{"compound": "Sc2Ni2Si3", "space_group": "Cmcm", "method": "r²SCAN", "unscreened plasma energy of the conduction electrons [eV]": 2.44, "lowest unscreened intraband plasma energy over electric-field directions [eV]": 1.94, "first (lowest) plasmon energy [eV]": 17.74, "fraction of incident sunlight absorbed by an opaque specimen [%]": 48, "T_vis of a 10 nm film [%]": 23, "spectral width of the hyperbolic regime [eV]": 0.00}
{"compound": "monoclinic LiUO₂(BO₃)", "space_group": "P2₁/c", "method": "r²SCAN", "calculated spin-orbit-corrected direct band-gap energy [eV]": 2.16}